First-principles data

## SnSe2 on Bi2Te2Se
HSE06 with r²SCAN's spin-orbit shift results
theoretical energy gap of SnSe2: 1.45 eV